| formula | space group | theory | result |
|---|---|---|---|
| Ba-Mg compound BaMg2 | Fd-3m | r2SCAN | unscreened intraband plasma energy 3.44 eV; lowest plasmon energy 8.80 eV; −ε_1/ε_2 at 633 nm 1.2; solar energy absorption of an opaque layer 32 %; daylight transmittance of a 10 nm film 46 %; average interband ε₂ between 800 and 2500 nm 40 |
| La-Ru-Pt compound La5RuPt2 | C2/m | r2SCAN | unscreened intraband plasma energy 2.75 eV; minimum unscreened plasma energy over polarizations 2.50 eV; lowest plasmon energy 10.60 eV; −ε_1/ε_2 at 633 nm 0.23; solar energy absorption of an opaque layer 43 %; daylight transmittance of a 10 nm film 31 % |
| VFeCoSi | F-43m | r2SCAN | unscreened intraband plasma energy 1.73 eV; lowest plasmon energy 21.43 eV; interband absorption onset energy 0.50 eV; solar energy absorption of an opaque layer 44 %; daylight transmittance of a 10 nm film 8 %; average interband ε₂ between 800 and 2500 nm 20 |
| Ca-Ag-Sn compound Ca5Ag2Sn | I4/mcm | r2SCAN | unscreened intraband plasma energy 2.02 eV; minimum unscreened plasma energy over polarizations 1.96 eV; lowest plasmon energy 10.35 eV; −ε_1/ε_2 at 633 nm 0.53; solar energy absorption of an opaque layer 41 %; daylight transmittance of a 10 nm film 39 % |
| Ba2Ga3Ge5 | P-4m2 | r2SCAN | unscreened intraband plasma energy 5.51 eV; minimum unscreened plasma energy over polarizations 1.09 eV; lowest plasmon energy 12.11 eV; solar energy absorption of an opaque layer 37 %; daylight transmittance of a 10 nm film 19 %; energy width ΔE of the hyperbolic window 0.63 eV |
| LaNiRhGaP | P4/nmm | r2SCAN | unscreened intraband plasma energy 3.76 eV; minimum unscreened plasma energy over polarizations 3.21 eV; lowest plasmon energy 14.99 eV; −ε_1/ε_2 at 633 nm 0.08; solar energy absorption of an opaque layer 45 %; daylight transmittance of a 10 nm film 32 % |
| Zr5Te (zirconium telluride) | C2/m | r2SCAN | unscreened intraband plasma energy 3.40 eV; minimum unscreened plasma energy over polarizations 3.00 eV; lowest plasmon energy 17.46 eV; −ε_1/ε_2 at 633 nm 0.16; solar energy absorption of an opaque layer 40 %; daylight transmittance of a 10 nm film 22 % |
| Fe-Co-Al compound FeCo5Al4 | P4/mmm | r2SCAN | unscreened intraband plasma energy 3.76 eV; minimum unscreened plasma energy over polarizations 2.86 eV; lowest plasmon energy 18.62 eV; solar energy absorption of an opaque layer 46 %; daylight transmittance of a 10 nm film 24 %; energy width ΔE of the hyperbolic window 0.00 eV |
| Zr-Cu-Zn compound ZrCu4Zn5 | P4/mmm | r2SCAN | unscreened intraband plasma energy 6.88 eV; minimum unscreened plasma energy over polarizations 5.98 eV; lowest plasmon energy 14.02 eV; −ε_1/ε_2 at 633 nm 1.7; solar energy absorption of an opaque layer 26 %; daylight transmittance of a 10 nm film 46 % |
| YRu4P2 (yttrium ruthenium phosphide) | P42/mnm | r2SCAN | unscreened intraband plasma energy 2.90 eV; minimum unscreened plasma energy over polarizations 2.69 eV; lowest plasmon energy 20.90 eV; solar energy absorption of an opaque layer 41 %; daylight transmittance of a 10 nm film 15 %; energy width ΔE of the hyperbolic window 0.00 eV |
| HfZr3Pd12 | P4/mmm | r2SCAN | unscreened intraband plasma energy 2.47 eV; minimum unscreened plasma energy over polarizations 2.29 eV; lowest plasmon energy 9.52 eV; solar energy absorption of an opaque layer 44 %; daylight transmittance of a 10 nm film 8 %; energy width ΔE of the hyperbolic window 0.00 eV |
| Ru-Rh-In compound RuRh2In4 | I4/mmm | r2SCAN | unscreened intraband plasma energy 4.12 eV; minimum unscreened plasma energy over polarizations 3.54 eV; lowest plasmon energy 12.15 eV; −ε_1/ε_2 at 633 nm 0.17; solar energy absorption of an opaque layer 42 %; daylight transmittance of a 10 nm film 29 % |
| Sr-Ag-Zn-Sn compound Sr2Ag4Zn3Sn | P-4m2 | r2SCAN | unscreened intraband plasma energy 4.67 eV; minimum unscreened plasma energy over polarizations 3.67 eV; lowest plasmon energy 9.72 eV; −ε_1/ε_2 at 633 nm 1.4; solar energy absorption of an opaque layer 25 %; daylight transmittance of a 10 nm film 32 % |
| Co-Ni compound CoNi | C2/m | r2SCAN | unscreened intraband plasma energy 7.07 eV; minimum unscreened plasma energy over polarizations 6.83 eV; lowest plasmon energy 11.83 eV; −ε_1/ε_2 at 633 nm 0.46; solar energy absorption of an opaque layer 28 %; daylight transmittance of a 10 nm film 19 % |
| ScHfPt4Ge2 (scandium hafnium platinum germanide) | Amm2 | r2SCAN | unscreened intraband plasma energy 3.61 eV; minimum unscreened plasma energy over polarizations 1.77 eV; lowest plasmon energy 17.15 eV; solar energy absorption of an opaque layer 50 %; daylight transmittance of a 10 nm film 19 %; energy width ΔE of the hyperbolic window 0.00 eV |
| Rb2Na(O2)4 | C2/m | r2SCAN | unscreened intraband plasma energy 0.64 eV; minimum unscreened plasma energy over polarizations 0.25 eV; lowest plasmon energy 0.76 eV; photon-energy span of the clear window above the plasmon 0.00 eV; solar energy absorption of an opaque layer 90 %; daylight transmittance of a 10 nm film 100 % |